Computed values

We ran VASP (PBE, initial state) on F–Si(NH)–CH2–Si–F dimers at +0.5% strain and found that its Si 2p core-level shift of the right atom is 0.69 eV.